r2SCAN gives NaScO2 in Fddd, #70 a net moment of 0.00 μB/formula unit.
r2SCANh predicts that Mg16SiC7 in Fm-3m has a net moment of 0.00 μB/formula unit.
r2SCAN gives Na2Ba2In in I4/mmm a net moment of 0.00 μB/formula unit.
HSE12 predicts that FeBi3O7 in C2221 (remark: not the ground state) has a net moment of 3.00 μB/formula unit.
LDA predicts that KU2S6 in Immm (remark: doubtful: the k-mesh, or the interpolation on it, may be too coarse; another spin order may be lower) has a net moment of 3.50 μB/formula unit.
PBEsol predicts that TiRuCoNi in F-43m, #216 (remark: another spin order may be lower) has a net moment of 2.67 μB/formula unit.
r2SCAN predicts that Ca2BiSbO6 in R3, #146 has a net moment of 0.00 μB/formula unit.
r2SCAN predicts that Zr3NiN in Cmcm has a net moment of 0.00 μB/formula unit.
PBEsol gives LaZnSi3 in I4mm, #107 a net moment of 0.00 μB/formula unit.
r2SCANh gives HfTi2O6 in P312, #149 a net moment of 0.00 μB/formula unit.
r2SCAN predicts that petedunnite (CaZnSi2O6) has a net moment of 0.00 μB/formula unit.
HSE06 predicts that Ca2CuZn2Sb3 in P6_3/mmc, #194 has a net moment of 0.00 μB/formula unit.
r2SCAN predicts that Ca2TiRuO6 in P4/mmm, #123 (remark: another spin order may be lower) has a net moment of 2.00 μB/formula unit.
r2SCAN gives CoFe in Pmma, #51 (remark: not the ground state) a net moment of 4.36 μB/formula unit.
PBEsol predicts that Ac2InGe2 in P4/mbm, #127 has a net moment of 0.00 μB/formula unit.
r2SCAN predicts that Ni2CrAl3O8 in R-3m, #166 (remark: another spin order may be lower) has a net moment of 7.0 μB/formula unit.
r2SCAN gives TiFeBe4 in P-6m2 a net moment of 0.00 μB/formula unit.
N12 gives AgFeClBr3 in P1 a net moment of 0.00 μB/formula unit.
r2SCAN gives CuScO in P-3 a net moment of 0.00 μB/formula unit.
r2SCAN gives Ac4RhO7 in C2/m a net moment of 1.00 μB/formula unit.
r2SCAN gives ScAl13N14 in P3 a net moment of 0.00 μB/formula unit.
PBE gives hafnium germanate (HfGeO4) in Cmcm, #63 a net moment of 0.00 μB/formula unit.
r2SCAN gives NdCo4Ga in P6/mmm, #191 (remark: 4f moments left out) a net moment of 0.00 μB/formula unit.
r2SCAN gives Pb5Bi2S8 in P-3m1 a net moment of 0.00 μB/formula unit.
r2SCAN predicts that Bi2MgTe4 in R-3m has a net moment of 0.00 μB/formula unit.
LDA predicts that MnBO3 in R-3, #148 has a net moment of 1.00 μB/formula unit.
r2SCAN gives Gd2Ti3Ge4 in Pnma, #62 a net moment of 16.68 μB/formula unit.
r2SCAN gives Na2Pt2O3 in I41/amd a net moment of 0.00 μB/formula unit.
r2SCAN+D4 gives ScSbO3 in R-3, #148 a net moment of 0.00 μB/formula unit.
r2SCAN+rVV10 predicts that Cs2CdCl2F2 in I4/mmm, #139 has a net moment of 0.00 μB/formula unit.
r2SCAN gives Zr3Bi in I-4 a net moment of 0.00 μB/formula unit.
BLYP predicts that VNi2AlO6 in R3, #146 (remark: another spin order may be lower) has a net moment of 4.00 μB/formula unit.